r2SCAN predicts that the (010) surface of Sc5Sn (space group Cmmm) (remark: on the Sc side of (010), next to Sc) has a barrier to splitting adsorbed N2 in r2SCAN of 0.37 eV and an energy of N2's fragments side by side in r2SCAN of -7.05 eV.